Calculated properties

Compound  Space group  Case  Method  Magnetic moment per atom [μB per atom]
NiCo8Fe2Mn  Cmm2, orthorhombic  (010)-oriented surface, slab thickness = 15.7 Å  HSE12  2.19